At the r2SCAN level, Sr2MgPt3Zn4 in P-4m2 shows an Im ε$_{inter}$ at ħω = 0.5 eV of 102, an Im ε$_{inter}$ at ħω = 0.75 eV of 58, an Im ε$_{inter}$ at ħω = 1 eV of 36, an Im ε$_{inter}$ at ħω = 1.25 eV of 25, an Im ε$_{inter}$ at ħω = 1.5 eV of 22 and an Im ε$_{inter}$ at ħω = 2 eV of 16.
At the r2SCAN level, Ba2Ag5Al5 in Amm2 shows an Im ε$_{inter}$ at ħω = 0.5 eV of 70, an Im ε$_{inter}$ at ħω = 0.75 eV of 43, an Im ε$_{inter}$ at ħω = 1 eV of 27, an Im ε$_{inter}$ at ħω = 1.25 eV of 26, an Im ε$_{inter}$ at ħω = 1.5 eV of 27 and an Im ε$_{inter}$ at ħω = 2 eV of 23.
At the r2SCAN level, Ca$_{3}$Cu$_{4}$Sn$_{4}$ in Immm, no. 71 shows an Im ε$_{inter}$ at ħω = 3 eV of 16 and an Im ε$_{inter}$ at ħω = 5 eV of 6.0.
At the r2SCAN level, Y$_{3}$Ni$_{8}$Zn in R3m, no. 160 shows an Im ε$_{inter}$ at ħω = 3 eV of 13 and an Im ε$_{inter}$ at ħω = 5 eV of 8.3.
According to r2SCAN, HfTiRuRh in F$\bar{4}$3m, no. 216 has an Im ε$_{inter}$ at ħω = 0.5 eV of 69, an Im ε$_{inter}$ at ħω = 0.75 eV of 33, an Im ε$_{inter}$ at ħω = 1 eV of 22, an Im ε$_{inter}$ at ħω = 1.25 eV of 22, an Im ε$_{inter}$ at ħω = 1.5 eV of 22 and an Im ε$_{inter}$ at ħω = 2 eV of 14.
At the r2SCAN level, Ni2In-type MnCoSi shows an Im ε$_{inter}$ at ħω = 0.5 eV of 80, an Im ε$_{inter}$ at ħω = 0.75 eV of 52, an Im ε$_{inter}$ at ħω = 1 eV of 29, an Im ε$_{inter}$ at ħω = 1.25 eV of 27, an Im ε$_{inter}$ at ħω = 1.5 eV of 32 and an Im ε$_{inter}$ at ħω = 2 eV of 21.
At the r2SCAN level, MnPd$_{6}$As in P4/mmm, no. 123 shows an Im ε$_{inter}$ at ħω = 0.5 eV of 57, an Im ε$_{inter}$ at ħω = 0.75 eV of 53, an Im ε$_{inter}$ at ħω = 1 eV of 54, an Im ε$_{inter}$ at ħω = 1.25 eV of 41, an Im ε$_{inter}$ at ħω = 1.5 eV of 32 and an Im ε$_{inter}$ at ħω = 2 eV of 29.
According to r2SCAN, BiZr2O2 in I4/mmm has an Im ε$_{inter}$ at ħω = 0.5 eV of 3.8, an Im ε$_{inter}$ at ħω = 0.75 eV of 9.1, an Im ε$_{inter}$ at ħω = 1 eV of 13, an Im ε$_{inter}$ at ħω = 1.25 eV of 14, an Im ε$_{inter}$ at ħω = 1.5 eV of 14 and an Im ε$_{inter}$ at ħω = 2 eV of 8.5.
At the r2SCAN level, CaCu$_{8}$Zn$_{4}$ in I4/mmm, no. 139 shows an Im ε$_{inter}$ at ħω = 3 eV of 7.9 and an Im ε$_{inter}$ at ħω = 5 eV of 4.9.
According to r2SCAN, Ti$_{6}$Co$_{2}$Ir in Immm, no. 71 has an Im ε$_{inter}$ at ħω = 3 eV of 20 and an Im ε$_{inter}$ at ħω = 5 eV of 9.5.
According to r2SCAN, NbPd3 in P63/mmc has an Im ε$_{inter}$ at ħω = 0.5 eV of 27, an Im ε$_{inter}$ at ħω = 0.75 eV of 21, an Im ε$_{inter}$ at ħω = 1 eV of 22, an Im ε$_{inter}$ at ħω = 1.25 eV of 34, an Im ε$_{inter}$ at ħω = 1.5 eV of 29 and an Im ε$_{inter}$ at ħω = 2 eV of 43.
At the r2SCAN level, Ti$_{4}$Rh$_{7}$Si$_{6}$ in Im$\bar{3}$m, no. 229 shows an Im ε$_{inter}$ at ħω = 3 eV of 18 and an Im ε$_{inter}$ at ħω = 5 eV of 9.5.